Computed values

formula & symmetry & method & remark & result \\
\hline
HgPd₄La & F4̄3m & PBEsol+DMFT & - & electronic heat capacity coefficient γ 6.552 mJ/(mol K²) \\
Ni₂ScB & P6₂22 & r2SCAN meta-GGA & - & energy above hull 32 meV/atom; cohesive energy 5.45 eV/atom; states at Fermi level 0.19 per eV per atom; unenhanced Sommerfeld coefficient 1.76 mJ/(mol K²); density 5.97 g/cm³ \\
Ni₃In₇ with 7/14 of the In sublattice occupied by Sb & - & r2SCAN meta-GGA & it fails the test of stability & volume change on forming from the elements -13.29 %; heat of formation -0.0393 eV/atom; energy above competing phases 0.2041 eV/atom \\
Si₇C & P4̄3m & r2SCAN meta-GGA & - & vibrational entropy (50 K) 4.0 J/(mol K); vibrational entropy (100 K) 24.8 J/(mol K); vibrational entropy (200 K) 80.0 J/(mol K); vibrational entropy (298 K) 133.6 J/(mol K); vibrational entropy (600 K) 252.8 J/(mol K); vibrational entropy (1000 K) 349.6 J/(mol K) \\